Simulation summary

Compound; Symmetry; Functional; Calculated band gap E_g [eV]
Al₄CdGa₄Li₃Ti₄; #42; HISS; 0.00
NTi₂Zn; #194; HSE; 0.00